Simulation summary

## orthorhombic VCrP2 (space group Pmc21)
r2SCAN+SOC results
μ_orb of V (spins ∥ c): -0.019 μB
V orbital moment for magnetization along the a axis: -0.014 μB

## orthorhombic Cr2CoB2 (space group Immm)
r2SCAN+SOC results
Cr orbital moment for magnetization along the a axis: -0.003 μB

## orthorhombic Tl2PbCu(NO2)6 (space group Fmmm)
r2SCAN+SOC results
μ_orb of Cu (spins ∥ [1 0.01 0]): 0.017 μB
μ_orb of Cu (spins ∥ [−0.01 1 0]): 0.024 μB

## ZrV2F8 (space group C2/m)
r2SCAN+SOC results
μ_orb of V (spins ∥ [0.24 0 1]): -0.028 μB
orbital moment μL of V for b-axis magnetisation: -0.027 μB

## Ta3Nb4Co6 (space group R-3m)
r2SCAN+SOC results
orbital moment μL of Co for b-axis magnetisation: 0.067 μB

## Sr3Fe2O5 (space group Immm)
r2SCAN+SOC results
μ_orb of Fe (spins ∥ c): 0.041 μB
orbital moment μL of Fe for b-axis magnetisation: 0.041 μB

## tetragonal Ti2VCu (space group P4/mmm)
r2SCAN+SOC results
μ_orb of Ti (spins ∥ c): -0.004 μB
μ_orb of V (spins ∥ c): -0.019 μB
μ_orb of Cu (spins ∥ c): 0.001 μB
Ti orbital moment for magnetization along the a axis: -0.002 μB
V orbital moment for magnetization along the a axis: -0.019 μB
Cu orbital moment for magnetization along the a axis: 0.005 μB

## AcFeO3 (space group Imma)
r2SCAN+SOC results
μ_orb of Fe (spins ∥ c): 0.020 μB
orbital moment μL of Fe for b-axis magnetisation: 0.019 μB

## LaNiPt2 (space group R-3m)
r2SCAN+SOC results
Pt orbital moment for magnetization along the a axis: 0.023 μB

## Y2Mn2C3 (space group C2/m)
r2SCAN+SOC results
μ_orb of Mn (spins ∥ [0.26 0 1]): -0.003 μB
orbital moment μL of Mn for b-axis magnetisation: 0.000 μB

## cubic V2SiO4 (space group Fd-3m)
r2SCAN+SOC results
μ_orb of V (spins ∥ c): -0.023 μB
V orbital moment for magnetization along [110]: -0.024 μB

## cubic HfZrFeIr (space group F-43m)
r2SCAN+SOC results
Hf orbital moment for magnetization along the a axis: -0.024 μB
Zr orbital moment for magnetization along the a axis: -0.024 μB
Fe orbital moment for magnetization along the a axis: 0.015 μB
Ir orbital moment for magnetization along the a axis: 0.031 μB

## orthorhombic V2RuGa (space group Immm)
r2SCAN+SOC results
V orbital moment for magnetization along the a axis: -0.008 μB

## orthorhombic YCoRh (space group Imma)
r2SCAN+SOC results
μ_orb of Co (spins ∥ c): 0.083 μB
Co orbital moment for magnetization along the a axis: 0.089 μB

## cubic HfCoNiAl (space group F-43m)
r2SCAN+SOC results
Co orbital moment for magnetization along the a axis: 0.053 μB
Ni orbital moment for magnetization along the a axis: 0.043 μB

## tetragonal SrCo2Sb2 (space group I4/mmm)
r2SCAN+SOC results
μ_orb of Co (spins ∥ c): 0.057 μB
Co orbital moment for magnetization along the a axis: 0.055 μB

## tetragonal MgMnCo2C (space group P4/mmm)
r2SCAN+SOC results
Co orbital moment for magnetization along [1 −1 0]: 0.057 μB

## Mn2Fe4Ge2C (space group Fmmm)
r2SCAN+SOC results
orbital moment μL of C for b-axis magnetisation: 0.001 μB

## orthorhombic HfFeZn2 (space group Cmcm)
r2SCAN+SOC results
orbital moment μL of Zn for b-axis magnetisation: -0.002 μB
μ_orb of Fe (spins ∥ c): 0.077 μB
μ_orb of Zn (spins ∥ c): 0.001 μB

## cubic ScCo2 (space group Fd-3m)
r2SCAN+SOC results
Sc orbital moment for magnetization along the a axis: -0.011 μB
Co orbital moment for magnetization along the a axis: 0.076 μB

## cubic CaScCo4 (space group F-43m)
r2SCAN+SOC results
Ca orbital moment for magnetization along the a axis: -0.002 μB
Sc orbital moment for magnetization along the a axis: -0.012 μB
Co orbital moment for magnetization along the a axis: 0.088 μB

## trigonal Mg3NbCo8 (space group P3m1)
r2SCAN+SOC results
μ_orb of Nb (spins ∥ c): -0.014 μB
Nb orbital moment for magnetization along the a axis: -0.009 μB

## tetragonal CoNi2Pt (space group I4/mmm)
r2SCAN+SOC results
μ_orb of Ni (spins ∥ c): 0.048 μB
μ_orb of Pt (spins ∥ c): 0.109 μB
Pt orbital moment for magnetization along the a axis: 0.129 μB

## monoclinic VF3 (space group C2/c)
r2SCAN+SOC results
orbital moment μL of V for b-axis magnetisation: -0.032 μB